DFT results

farringtonite Mg3P2O8 / AM05 / unit cell volume (26 atoms): 324.2 Å³ / volume per atom: 12.47 Å³